First-principles data

At the HSE level, N substituting for P adjacent to N substituting for P in GaP shows a binding energy of the complex for Fermi energy at the valence band edge (isolated defects minus complex) of -0.17 eV, a binding energy of the complex for Fermi energy at mid-gap (isolated defects minus complex) of -0.17 eV, a binding energy of the complex for Fermi energy at the conduction band edge (isolated defects minus complex) of -0.05 eV and a binding energy of the complex for neutral defects (isolated defects minus complex) of -0.17 eV.
According to PET-OMAD-S (machine-learned potential), Sc3In3AlN7 (R3m) has a lowest ω_opt(Γ) (< 0 if imaginary) of 67.21 cm-1, a κl,avg (300 K) of 6.177 W m⁻¹ K⁻¹, a lattice thermal conductivity κ⊥ (normal to c) at 300 K of 6.446 W m⁻¹ K⁻¹, a lattice thermal conductivity in the c direction at 300 K of 5.639 W m⁻¹ K⁻¹ and a directionally averaged lattice thermal conductivity at 300 K without isotope scattering of 6.180 W m⁻¹ K⁻¹.
At the r2SCAN with HSE06 band edges level, the ScSi/ZnSe(110) contact (remark: this method failed a lab check: a barrier's change between two contacts on one III–V crystal; this method failed a lab check: a barrier's change between two nitrides or other such compounds on Si or Ge) shows an n-type barrier height of 0.39 eV and a p-type barrier height of 1.90 eV.
According to r2SCAN+U, Ac2AgNiO6 (P2_1/c) has a PDOS(EF) of silver 4d orbitals per eV per atom of Ag of 0.36, a PDOS(EF) of nickel 3d orbitals per eV per atom of Ni of 0.14, a PDOS(EF) of actinium 6d orbitals per eV per atom of Ac of 0.008, a PDOS(EF) of actinium 5f orbitals per eV per atom of Ac of 0.005 and a PDOS(EF) of oxygen 2p orbitals per eV per atom of O of 0.14.
At the r2SCAN+rVV10 level, Ba2U3S8 (C2/m) shows an avg. Bader vol. (Ba) of 29.1 Å3, an avg. Bader vol. (U) of 19.9 Å3 and an avg. Bader vol. (S) of 34.4 Å3.
According to r²SCAN, YBiMoO6 (P-31c) has a principal EFG component Vzz at the Mo site of 2.68 ×10²¹ V/m², an EFG asymmetry parameter η at the Mo site of 0.00, an abs(CQ) for Mo of 1.43 MHz, a highest zero-field quadrupole resonance frequency of the Mo nuclei of 0.428 MHz, a principal EFG component Vzz at the O site of 3.85 ×10²¹ V/m² and an EFG asymmetry parameter η at the O site of 0.27.
According to PET-OMat-S (machine-learned potential), the (100) face of Ni3Cu (Imm2) (7.4 Å thick film) has a surface energy γ of 2.25 J/m2.
According to r²SCAN, C10H11NO2 (P-1) has a r2SCAN band gap before spin-orbit correction of 2.68 eV.